Computed values

With r²SCAN+U, we obtain for Mn5O8V (No. 12) (remark: has imaginary modes; without LO-TO splitting) a highest zone-center phonon of 833 cm-1. With r²SCAN, we obtain for Zn6HgS6Se (R3m) (remark: without LO-TO splitting) a highest zone-center phonon of 338 cm-1. Calculations on Ni2Mn (P-3m1) with LDA (remark: not the ground state; without LO-TO splitting) yield a highest zone-center phonon of 280 cm-1. With PBEsol, we obtain for Co3Si (No. 221) (+1.5% equibiaxial strain in (111)) (remark: without LO-TO splitting) a highest zone-center phonon of 344 cm-1. Calculations on ScGaAl2N4 (Cmmm) (-1.5% uniaxial strain along [100]) with PBEsol (remark: without LO-TO splitting) yield a highest zone-center phonon of 742 cm-1. With vdW-DF3-opt1, we obtain for Al2IrPt2 (No. 164) (remark: without LO-TO splitting) a highest zone-center phonon of 357 cm-1. With PBEsol, we obtain for Au2SbSn (No. 166) (+1.5% equibiaxial strain in (11-20)) (remark: without LO-TO splitting) a highest zone-center phonon of 124 cm-1. Calculations on LaInC (P4/nmm) with PBEsol (remark: without LO-TO splitting) yield a highest zone-center phonon of 505 cm-1. Calculations on S3V2 (No. 167) (pressurized to 4 GPa) with PBEsol (remark: without LO-TO splitting) yield a highest zone-center phonon of 463 cm-1. Calculations on NaSrAlF6 (P312) with r²SCAN (remark: doubtful: two programs disagree under PBEsol; without LO-TO splitting) yield a highest zone-center phonon of 566 cm-1. Calculations on AgCa2F6 (No. 2) with r²SCAN (remark: without LO-TO splitting) yield a highest zone-center phonon of 408 cm-1. With r²SCAN+U, we obtain for CrHPO3·2H2O (No. 19) (remark: without LO-TO splitting) a highest zone-center phonon of 3639 cm-1. Calculations on F8KRe (No. 129) with r²SCAN (remark: without LO-TO splitting) yield a highest zone-center phonon of 688 cm-1. With r²SCAN, we obtain for Br3Cs4I (No. 65) (using the Fr4Br3I cell parameters) (remark: without LO-TO splitting) a highest zone-center phonon of 71 cm-1. With HSE06, we obtain for Co2N (No. 58) (+1.6% equibiaxial strain in (001)) (remark: without LO-TO splitting) a highest zone-center phonon of 629 cm-1. With HSE06, we obtain for InTi2W (No. 123) (+2% axial strain in the [110] direction) (remark: without LO-TO splitting) a highest zone-center phonon of 309 cm-1. Calculations on HfAuAg2 (I4/mmm) with PET-OMat-S (machine-learned potential) (remark: without LO-TO splitting) yield a highest zone-center phonon of 160 cm-1. With PBEsol, we obtain for As2Ga5P2Sb (No. 5) (remark: without LO-TO splitting) a highest zone-center phonon of 355 cm-1. With HSE06+D3, we obtain for H2HgNCl (Pmma) (-1% uniaxial strain along [010]) (remark: without LO-TO splitting) a highest zone-center phonon of 3404 cm-1. With HSE06, we obtain for Ba2BiO6Sc (No. 148) (remark: doubtful; without LO-TO splitting) a highest zone-center phonon of 733 cm-1. Calculations on BGd3O9W (No. 173) with r²SCAN (remark: without LO-TO splitting) yield a highest zone-center phonon of 1328 cm-1. Calculations on InLuMg2Y2 (No. 164) (+0.75% equibiaxial strain in (0001)) with PET-OMAD-S (machine-learned potential) (remark: without LO-TO splitting) yield a highest zone-center phonon of 231 cm-1. Calculations on 1T-PdTe2 (-1% axial strain in the [11-20] direction) with PBEsol (remark: without LO-TO splitting) yield a highest zone-center phonon of 186 cm-1. With MACE-MPA-0 (machine-learned potential), we obtain for BiInTe2 (No. 15) (remark: without LO-TO splitting) a highest zone-center phonon of 137 cm-1.